With r2SCAN+U, we obtain for the (111) face of Cs$_2$KFeF$_6$ (cesium potassium iron fluoride) (space group Fm$\bar{3}$m) (half a plane of K termination above Cs) a filled surface-state position with respect to the VB maximum of 0.19 eV and a mean in-plane tensile surface stress of 0.3 N/m.